r2SCAN+rVV10 gives Fr3Rb(TeO3)2 (P-3m1) a valence-band hole effective mass within the ab plane of 15 mₑ and a m_h* along c of 1.4 mₑ. HSE06 hybrid DFT gives Sb substituting for Ge (SbGe) in layered monoclinic GeSe2 (atomic position 4e: 0.16, 0.5, 0.3) a PL band width W(300 K) for electron capture by the +1 state of 0.41 eV. HISS gives the Pd2Ni (001) surface (Immm) (12.2 Å thick film) (remark: doubtful: the cells may be in different spin or electronic states, so their differences needn't come from the stated change) a net magnetization of 0.63 Bohr magnetons per atom. r2SCAN+rVV10 with HSE06 band edges predicts that a Sn-on-Mg antisite defect (SnMg) in MgBeSn2As4 (I-4) (remark: further charges may be stable) has a transition level ε(2+/+) measured from the VBM of 1.12 eV and a transition level ε(2+/+) measured down from the CBM of 0.14 eV. r2SCAN meta-GGA gives Ba3Zn5In2O11 (F-43m) a Ba root mean square displacement (1D RMSD) at 0 K of 0.039 Å, a Zn root mean square displacement (1D RMSD) at 0 K of 0.042 Å, an In root mean square displacement (1D RMSD) at 0 K of 0.033 Å and an O root mean square displacement (1D RMSD) at 0 K of 0.058 Å. r2SCAN+rVV10 with HSE06 band edges gives monolayer TiS3 on Ag(111) (remark: this method failed a lab check: a barrier's change between two contacts, against spectra) a barrier height Φ_Bn of 0.175 eV and a barrier height Φ_Bp of 0.940 eV. r2SCAN meta-GGA gives Ca2Ir2Al (Immm) a wavelength at the reflectance minimum of 440 nm and a reflectivity at the bottom of the spectral dip of 40 %. GGA-PBEsol predicts that Mn2FeNi (Pmm2) has a theoretical density of 9.182 g/cc, a ⟨d_NN⟩ of 2.398 Å, a mean bond length at the Fe site for 12-fold coordination of 2.427 Å and a mean bond length at the Ni site for 12-fold coordination of 2.429 Å.